Computed values

Compound, Space group, Functional, Calculated absorption onset relative to the band gap [eV], Photon energy hν at the 10 per micron onset of direct absorption [eV], Optical absorption coefficient for vertical transitions at a wavelength of 589 nm [per μm], Maximum theoretical PV efficiency for a 0.5-micrometer-thick absorber (direct absorption only) [%]
Fr4PoSe, P4/mmm, r2SCAN+rVV10 shifted to the HSE06 gap, 0.59, 3.07, 0.18, 12.5